Simulation summary

P-3m1 CaZn2P2(0001)/Fm-3m SrF2(111) by r2SCAN+rVV10 with HSE06 band edges -> Ev(film) - Ev(substrate) 5.89 eV, Ec(film) - Ec(substrate) -1.68 eV
interface between ScNi and α-Ga2O3(0001) by r2SCAN with HSE06 band edges (remark: this method failed its lab check) -> n-type Schottky barrier -0.32 eV, p-type Schottky barrier 4.95 eV
KTl2TiCl6 in #2 by r2SCAN+U+rVV10 -> electron effective mass 5.00 mₑ
Mg3RhZn in #59 by r2SCAN -> stiffness matrix element C11 121 GPa, stiffness matrix element C12 37.1 GPa, stiffness matrix element C13 59.9 GPa, stiffness matrix element C22 84.8 GPa, stiffness matrix element C23 48.7 GPa, stiffness matrix element C33 115 GPa
CaLaV2O6 in #6 by r2SCAN+U -> stiffness matrix element C44 109 GPa, stiffness matrix element C55 98.4 GPa, stiffness matrix element C66 92.1 GPa, stiffness matrix element C15 10.0 GPa, stiffness matrix element C25 -1.0 GPa, stiffness matrix element C35 0.8 GPa
Ca3Al2N4 in #15, electron transport by r2SCAN + SOC -> Seebeck coefficient S at room temperature and doping concentration 1e+18 cm⁻³ -537 uV/K, Seebeck coefficient S at room temperature and doping concentration 1e+19 cm⁻³ -340 uV/K, Seebeck coefficient S at room temperature and doping concentration 1e+20 cm⁻³ -155 uV/K, Seebeck coefficient S at room temperature and doping concentration 1e+21 cm⁻³ -40 uV/K
ZrTa3Re4 in #123 by r2SCAN -> K0 268 GPa
CaRhO3 in #87 by HSE06 -> volume 11.5 Å³ per atom